Computed values

## Fe(110) with an YScO3(001) overlayer
r²SCAN+rVV10 results
remark: this method missed its lab check
optical dielectric constant of the film along the surface normal: 4.44